DFT results

Within PBEsol+U, VMo3Se8 in P-6m2 (remark: signs depend on the cell's orientation) is found to have a piezoelectric strain coefficient (d22) of 1.4 pC/N.
Within r²SCAN, Na3BeAlSi2O8 in P2_12_12 (remark: signs depend on the cell's orientation) is found to have a piezoelectric strain coefficient (d14) of -1.4 pC/N, a piezoelectric strain coefficient (d25) of 0.7 pC/N and a piezoelectric strain coefficient (d36) of -0.4 pC/N.
Within r²SCAN+U and HSE06, NiSc2TiO6 in R3 (remark: signs depend on the cell's orientation) is found to have a piezoelectric strain coefficient (d11) of -0.4 pC/N, a piezoelectric strain coefficient (d14) of 1.9 pC/N, a piezoelectric strain coefficient (d15) of -4.1 pC/N, a piezoelectric strain coefficient (d22) of -0.3 pC/N, a piezoelectric strain coefficient (d31) of 0.4 pC/N and a piezoelectric strain coefficient (d33) of -6.4 pC/N.
Within r²SCAN+U and HSE06, Co2VO3(PO4) in Cm (remark: signs depend on the cell's orientation) is found to have a piezoelectric strain coefficient (d31) of -4.0 pC/N, a piezoelectric strain coefficient (d32) of 0.9 pC/N, a piezoelectric strain coefficient (d33) of 2.2 pC/N and a piezoelectric strain coefficient (d35) of 6.5 pC/N.
Within r²SCAN+rVV10 and r²SCAN, ZnGa2TeSe3 in P1 (remark: signs depend on the cell's orientation) is found to have a piezoelectric strain coefficient (d31) of -0.1 pC/N, a piezoelectric strain coefficient (d32) of 0.6 pC/N, a piezoelectric strain coefficient (d33) of -0.2 pC/N, a piezoelectric strain coefficient (d34) of 0.4 pC/N, a piezoelectric strain coefficient (d35) of 1.1 pC/N and a piezoelectric strain coefficient (d36) of -2.5 pC/N.
Lu4Zr3O12 in P1 was studied in r²SCAN (remark: signs depend on the cell's orientation), where its piezoelectric strain coefficient (d31) equals 0.8 pC/N, its piezoelectric strain coefficient (d32) equals -0.6 pC/N, its piezoelectric strain coefficient (d33) equals -1.2 pC/N, its piezoelectric strain coefficient (d34) equals 0.9 pC/N, its piezoelectric strain coefficient (d35) equals 0.1 pC/N and its piezoelectric strain coefficient (d36) equals -0.2 pC/N.
CuGa5S8 in C2 was studied in r²SCAN (remark: signs depend on the cell's orientation), where its piezoelectric strain coefficient (d14) equals 0.7 pC/N, its piezoelectric strain coefficient (d16) equals 1.3 pC/N, its piezoelectric strain coefficient (d21) equals 1.3 pC/N, its piezoelectric strain coefficient (d22) equals -0.6 pC/N, its piezoelectric strain coefficient (d23) equals -1.0 pC/N and its piezoelectric strain coefficient (d25) equals 0.4 pC/N.
Sr3GeO5 in P-43m was studied in r²SCAN (remark: signs depend on the cell's orientation), where its piezoelectric strain coefficient (d14) equals 15.2 pC/N.
Within r²SCAN, CuInSiS4 in I-4 (remark: signs depend on the cell's orientation) is found to have a piezoelectric strain coefficient (d14) of 4.2 pC/N, a piezoelectric strain coefficient (d15) of 2.1 pC/N, a piezoelectric strain coefficient (d31) of 3.9 pC/N and a piezoelectric strain coefficient (d36) of 12.5 pC/N.
AlNb3(PO4)6 in R3 was studied in r²SCAN (remark: signs depend on the cell's orientation), where its piezoelectric strain coefficient (d11) equals 0.0 pC/N, its piezoelectric strain coefficient (d14) equals -1.3 pC/N, its piezoelectric strain coefficient (d15) equals 1.0 pC/N, its piezoelectric strain coefficient (d22) equals 0.4 pC/N, its piezoelectric strain coefficient (d31) equals 0.5 pC/N and its piezoelectric strain coefficient (d33) equals -2.3 pC/N.
CaIn2ZrO6 in R3 was studied in r²SCAN (remark: signs depend on the cell's orientation), where its piezoelectric strain coefficient (d11) equals -2.7 pC/N, its piezoelectric strain coefficient (d14) equals 4.3 pC/N, its piezoelectric strain coefficient (d15) equals -1.2 pC/N, its piezoelectric strain coefficient (d22) equals -0.3 pC/N, its piezoelectric strain coefficient (d31) equals 0.2 pC/N and its piezoelectric strain coefficient (d33) equals 1.0 pC/N.
BiGa3(BO3)4 in R32 was studied in r²SCAN (remark: signs depend on the cell's orientation), where its piezoelectric strain coefficient (d11) equals 3.1 pC/N and its piezoelectric strain coefficient (d14) equals -5.2 pC/N.
ScIn(PO4)2 in I-4m2 was studied in r²SCAN (remark: signs depend on the cell's orientation), where its piezoelectric strain coefficient (d15) equals -3.0 pC/N and its piezoelectric strain coefficient (d31) equals -0.1 pC/N.
BaTmFe4O7 in P2_1 was studied in r²SCAN+U and HSE06 (remark: signs depend on the cell's orientation), where its piezoelectric strain coefficient (d14) equals -4.8 pC/N, its piezoelectric strain coefficient (d16) equals 12.6 pC/N, its piezoelectric strain coefficient (d21) equals 5.2 pC/N, its piezoelectric strain coefficient (d22) equals -0.2 pC/N, its piezoelectric strain coefficient (d23) equals -4.9 pC/N and its piezoelectric strain coefficient (d25) equals -12.3 pC/N.
Within r²SCAN, SrAg2SiSe2S2 in C2 (remark: signs depend on the cell's orientation) is found to have a piezoelectric strain coefficient (d14) of 6.0 pC/N, a piezoelectric strain coefficient (d16) of -3.0 pC/N, a piezoelectric strain coefficient (d21) of 3.3 pC/N, a piezoelectric strain coefficient (d22) of 0.9 pC/N, a piezoelectric strain coefficient (d23) of -9.9 pC/N and a piezoelectric strain coefficient (d25) of 28.9 pC/N.
Within r²SCAN, Cu3TaSe3S in R3m (remark: signs depend on the cell's orientation) is found to have a piezoelectric strain coefficient (d15) of 3.1 pC/N, a piezoelectric strain coefficient (d22) of 1.9 pC/N, a piezoelectric strain coefficient (d31) of 1.6 pC/N and a piezoelectric strain coefficient (d33) of -3.8 pC/N.
sulvanite-type Cu3VSe4 was studied in r²SCAN (remark: signs depend on the cell's orientation), where its piezoelectric strain coefficient (d14) equals -6.5 pC/N.
Within r²SCAN+rVV10 and r²SCAN, TlSbP2Se6 in P2_1 (remark: signs depend on the cell's orientation) is found to have a piezoelectric strain coefficient (d34) of 3.3 pC/N and a piezoelectric strain coefficient (d36) of -5.6 pC/N.
LaAlTe2 in Pm was studied in r²SCAN+rVV10 and r²SCAN (remark: signs depend on the cell's orientation), where its piezoelectric strain coefficient (d31) equals -2.9 pC/N, its piezoelectric strain coefficient (d32) equals -2.7 pC/N, its piezoelectric strain coefficient (d33) equals 6.3 pC/N and its piezoelectric strain coefficient (d35) equals -1.8 pC/N.
AgZnPS4 in Pna2_1 was studied in r²SCAN (remark: signs depend on the cell's orientation), where its piezoelectric strain coefficient (d15) equals -5.5 pC/N, its piezoelectric strain coefficient (d24) equals -6.7 pC/N, its piezoelectric strain coefficient (d31) equals -1.9 pC/N, its piezoelectric strain coefficient (d32) equals -2.3 pC/N and its piezoelectric strain coefficient (d33) equals 3.2 pC/N.
Ca2ZnZrS5 in Cmc2_1 was studied in r²SCAN (remark: signs depend on the cell's orientation), where its piezoelectric strain coefficient (d15) equals 4.1 pC/N, its piezoelectric strain coefficient (d24) equals 2.2 pC/N, its piezoelectric strain coefficient (d31) equals 0.4 pC/N, its piezoelectric strain coefficient (d32) equals 2.4 pC/N and its piezoelectric strain coefficient (d33) equals 8.4 pC/N.
Sr2ZnSbP in Cmc2_1 was studied in r²SCAN+rVV10 and r²SCAN (remark: signs depend on the cell's orientation), where its piezoelectric strain coefficient (d15) equals -0.7 pC/N, its piezoelectric strain coefficient (d24) equals -6.5 pC/N, its piezoelectric strain coefficient (d31) equals 1.8 pC/N, its piezoelectric strain coefficient (d32) equals -3.8 pC/N and its piezoelectric strain coefficient (d33) equals 0.8 pC/N.
TbBS3 in Pna2_1 was studied in r²SCAN (remark: signs depend on the cell's orientation), where its piezoelectric strain coefficient (d15) equals -7.4 pC/N, its piezoelectric strain coefficient (d24) equals -3.4 pC/N, its piezoelectric strain coefficient (d31) equals -0.4 pC/N, its piezoelectric strain coefficient (d32) equals -2.6 pC/N and its piezoelectric strain coefficient (d33) equals 0.3 pC/N.
MgCoCr4O8 in F-43m was studied in r²SCAN+U and HSE06 (remark: signs depend on the cell's orientation), where its piezoelectric strain coefficient (d14) equals -1.4 pC/N.